| Formula | Symmetry | Functional | Result |
|---|---|---|---|
| SrRhPdHg | R3m, #160 | r²SCAN | unit cell volume (hexagonal axes, Z = 9) 743.8 Å³; volume per atom 20.66 Å³ |
| SiC | P-4m2, #115 | GFN1-xTB (tight binding) | cell volume V (8 atoms) 90.44 Å³ |